Calculated properties

CdSe2Zn [P3m1]
functional: DFT (PBEsol)
entropy at 298.15 K: 160.92 J/(mol K)

Os [P63/mmc]
functional: DFT (PBEsol)
entropy at 298.15 K: 31.89 J/(mol K)
measured: standard entropy 32.7 J/(mol K) (298 K)

2H-aluminum nitride (AlN), at 20 GPa
functional: DFT-LDA
entropy at 298.15 K: 18.858 J/(mol K)
measured: AlN (P63mc) at ambient pressure: standard entropy 20.2 J/(mol K) (single crystal, 298 K)

BaBiLi [P63/mmc]
functional: PET-OMAD-S (machine-learned potential)
entropy at 298.15 K: 131.73 J/(mol K)

C2WZr [P-6m2]
functional: DFT (PBEsol)
entropy at 298.15 K: 71.92 J/(mol K)

N3Ta2V [P-6m2]
functional: PET-OMAD-S (machine-learned potential)
entropy at 298.15 K: 97.62 J/(mol K)

SiC [P3m1]
functional: DFT (PBEsol)
entropy at 298.15 K: 18.590 J/(mol K)
measured: SiC (phase not stated): standard entropy 3.97 cal/(mol K) (298 K)

D022 TiAl3 [I4/mmm], at 3 GPa
functional: PET-OMAD-S (machine-learned potential)
entropy at 298.15 K: 87.28 J/(mol K)
measured: TiAl3 (γ, I4/mmm) at ambient pressure: standard entropy 94.6 J/(mol K) (298 K)

Bi2CaMg2 [P-3m1], at 4 GPa
functional: PET-OMAD-S (machine-learned potential)
entropy at 298.15 K: 188.60 J/(mol K)

C2HfTa [P4/mmm]
functional: DFT (PBEsol)
entropy at 298.15 K: 79.12 J/(mol K)

BiCdK [P4/nmm]
functional: PET-OMAD-S (machine-learned potential)
entropy at 298.15 K: 152.58 J/(mol K)

BaLiSb [P63/mmc]
functional: PET-OMAD-S (machine-learned potential)
entropy at 298.15 K: 122.40 J/(mol K)

C4Si3Ti [P3m1]
functional: DFT (PBEsol)
entropy at 298.15 K: 85.28 J/(mol K)

β-lithium nitride (Li3N)
functional: DFT (PBEsol)
entropy at 298.15 K: 58.32 J/(mol K)
measured: Li3N (P6/mmm): standard entropy 62.59 J/(mol K) (298 K)

KO2Tl [R-3m]
functional: PET-OMAD-S (machine-learned potential)
entropy at 298.15 K: 115.92 J/(mol K)

BInNP [R3m]
functional: PET-OMAD-S (machine-learned potential)
entropy at 298.15 K: 68.48 J/(mol K)

CaGaHSi [P3m1]
functional: PET-OMAD-S (machine-learned potential)
entropy at 298.15 K: 96.04 J/(mol K)

Zr2CN [P4/mmm]
functional: DFT (PBEsol)
entropy at 298.15 K: 69.64 J/(mol K)

CdPt [P-6m2]
functional: PET-OMAD-S (machine-learned potential)
entropy at 298.15 K: 85.72 J/(mol K)

4H-germanium (Ge), started as P63/mmc
functional: PET-OMAD-S (machine-learned potential)
entropy at 298.15 K: 33.02 J/(mol K)
measured: Ge (cubic, Fd-3m): standard entropy 31 J/(mol K)

AlB2-type scandium diboride (ScB2), at 5 GPa
functional: DFT (PBEsol)
entropy at 298.15 K: 31.98 J/(mol K)

rhombohedral aluminium carbide (Al4C3) [R-3m], at 5 GPa
functional: PET-OMAD-S (machine-learned potential)
entropy at 298.15 K: 87.92 J/(mol K)
measured: Al4C3 (R-3m) at ambient pressure: standard entropy 89 J/(mol K) (298 K)

calcium chromate (CaCrO4) [I41/amd]
functional: PET-OMAD-S (machine-learned potential)
entropy at 298.15 K: 122.16 J/(mol K)
measured: standard entropy 134 J/(mol K) (tetragonal)

kotulskite (palladium monotelluride) (PdTe) [P63/mmc]
functional: PET-OMAD-S (machine-learned potential)
entropy at 298.15 K: 87.12 J/(mol K)
measured: standard entropy 21.42 cal/(mol K) (298.15 K, low-temperature calorimetry)